Simulation summary

crystal, space group, theory, remark, result
NaCd2InTe4, I-4, r2SCAN+rVV10, -, cell volume V 575.7 Å³; number of atoms in the cell 16
IrF3 (iridium trifluoride), R-3c, PET-MAD-S 1.6 (machine-learned potential), -, cell volume V (hexagonal axes) 289.9 Å³; number of atoms in the cell 24
O12Tl5V3, Ia-3d, r2SCAN+U, -, cell volume V 2459 Å³; number of atoms in the cell 160
CaSSe3Sn3, Pm-3m, MACE-MPA-0+D3(BJ) (machine-learned potential), -, cell volume V (8 atoms) 207.1 Å³
Cd3SSnTe3, P3m1, N12, -, cell volume V 267.3 Å³; number of atoms in the cell 8; volume per atom 33.42 Å³
GaPO4 (gallium phosphate), I-4, PBEsol, -, cell volume V (12 atoms) 180.8 Å³
Hg3SeTe2, Imm2, TPSS, -, cell volume V (12 atoms) 415.4 Å³
BrClCr, Cm, r2SCAN+rVV10, -, cell volume V (6 atoms) 146.7 Å³
CGeLiN3, P3m1, r2SCAN, -, cell volume V 65.34 Å³; number of formula units Z 1; volume per atom 10.89 Å³
AlMnO4V, Imma, r2SCAN+U, -, cell volume V (Z = 4) 293.2 Å³
LaB4 (lanthanum tetraboride), P4/mbm, RPBE, -, cell volume V 227.6 Å³; number of atoms in the cell 20
C54 titanium disilicide, -, PBE, -, cell volume V (24 atoms) 340.1 Å³
Ge3Sb4, R-3m, r2SCAN+rVV10, -, "cell volume V (hexagonal axes, Z = 3) 522.3 Å³"
CuFe2Ni3, P4/mmm, r2SCAN, -, cell volume V 66.52 Å³; number of atoms in the cell 6; volume per atom 11.09 Å³
AlCu3Ni2, P6/mmm, HSE06, -, cell volume V 76.57 Å³; number of atoms in the cell 6
AgGaTe2 (silver gallium telluride), I-42d, PBEsol, -, cell volume V (16 atoms) 476.1 Å³; volume per atom 29.75 Å³
Ca3P4Pt2, C2/m, r2SCAN, -, cell volume V (Z = 2) 349.4 Å³
Zn3Sb2, Pn-3m, PBE+D3, -, cell volume V 247.9 Å³; number of formula units Z 2; volume per atom 24.79 Å³
C2MoTa, P63/mmc, r2SCAN, -, cell volume V (8 atoms) 85.52 Å³
MnRu2, Pnma, r2SCAN, -, cell volume V (12 atoms) 161.2 Å³
InSr3, Fm-3m, r2SCAN, -, cell volume V (16 atoms) 640.2 Å³; volume per atom 40.01 Å³
RuTa2W, Fm-3m, SevenNet-0 (machine-learned potential), -, cell volume V (16 atoms) 265.3 Å³
Ba2FeO6Sb, Fm-3m, r2SCAN, not the ground state, cell volume V 533.6 Å³; number of atoms in the cell 40
FNOs2P2, Pc, LDA, -, cell volume V 151.8 Å³; number of atoms in the cell 12
AsBr2Cd3I, Pm, r2SCAN+rVV10, -, cell volume V 227.1 Å³; number of formula units Z 1
Pa5NpN6, C2/m, r2SCAN, -, cell volume V (24 atoms) 361.7 Å³
Al5RhTi4, P4/mmm, r2SCAN+SOC, -, cell volume V 155.9 Å³; number of formula units Z 1; volume per atom 15.59 Å³
O4TiV, I-4m2, PBE, -, cell volume V 135.9 Å³; number of formula units Z 2; volume per atom 11.33 Å³
wurtzite AlAs, P63mc, PBE+D3(BJ), -, cell volume V 91.29 Å³; number of atoms in the cell 4
CaIr5Si3, P4/mmm, r2SCAN, -, cell volume V (Z = 1) 137.3 Å³
BaNbF6, Fm-3m, r2SCAN, -, cell volume V (32 atoms) 762.8 Å³
Li3Mn2SiTe6, C2, r2SCAN, -, cell volume V 723.1 Å³; number of formula units Z 2; volume per atom 30.13 Å³